1. Ni3Ir (Pm-3m): DFT (PBE) unit-cell volume (Z = 1) 47.24 Å³, volume per atom 11.81 Å³
2. LaGa2Ge2 (I4/mmm): r2SCAN meta-GGA unit cell volume 212.0 Å³, number of atoms in the cell 10
3. CuIn5S4Se4 (P-42m): r2SCAN meta-GGA cell volume V (14 atoms) 369.7 Å³, volume per atom 26.41 Å³
4. Np3Te4 (I-43d): r²SCAN+rVV10 unit cell volume (28 atoms) 842.8 Å³
5. thallium tetrafluoroaluminate (TlAlF4) (C2/c): r2SCAN meta-GGA conventional cell volume (Z = 4) 326.9 Å³
6. lithium scandate (LiScO2) (I41/amd): r2SCAN meta-GGA unit-cell volume (16 atoms) 161.8 Å³
7. Ni2InO4 (R-3m): HSE06 hybrid DFT cell volume (hexagonal axes, 42 atoms) 459.9 Å³, volume per atom 10.95 Å³
8. Pb2GeSn (P-4m2): r2SCAN meta-GGA volume of the conventional unit cell 141.0 Å³, number of formula units Z 1
9. Ca3La2Si4 (P21/c): r2SCAN meta-GGA cell volume V (Z = 2) 472.0 Å³
10. Cu2SiSe2Te (Imm2): DFT (PBEsol) unit-cell volume (12 atoms) 263.7 Å³
11. TaGa2Al3 (P-4m2): TM volume of the unit cell 98.59 Å³, number of formula units Z 1
12. Sc3SnO (P4/mbm): r²SCAN+rVV10 cell volume 174.8 Å³, number of atoms in the cell 10
13. Ba8P3NCl4 (R-3m): r²SCAN+rVV10 unit cell volume (hexagonal axes) 1587 Å³, number of atoms in the cell 48, volume per atom 33.07 Å³
14. RhCu2In (P4/mmm): DFT-LDA cell volume V 54.37 Å³, number of atoms in the cell 4
15. Cu2InAlSSe3 (P1): DFT (PBEsol) unit cell volume 174.8 Å³, number of atoms in the cell 8
16. YbFe2O4 (R-3m): HSE06+D3 (remark: D3 may have made this false) cell volume (hexagonal axes) 253.7 Å³, number of atoms in the cell 21, volume per atom 12.08 Å³